Calculated properties

[r2SCAN meta-GGA] Bi2InLa (P6/mmm, No. 191): density = 8.610 g/cm³, mean distance to the nearest neighbour = 3.121 Å, lattice constant a = 14.18 Å, lattice constant c = 4.467 Å, mean distance from the In site to its 2 nearest neighbours = 2.739 Å
[DD-RSH-CAM] pyrite-type SnO2 (Pa-3), F on O's site: transition level above valence band (+1/0) = 3.42 eV, transition level below conduction band (+1/0) = 0.00 eV
[r2SCAN+rVV10] t-HfO2 (101)/monolayer MoTe2 (remark: this method missed its lab check): static permittivity of the film's bulk crystal along the normal = 66.3, electronic permittivity of the film's bulk crystal along the normal = 4.78
[r2SCAN0] Mo3K2O10 (C2/c, No. 15): calculated least direct gap = 6.08 eV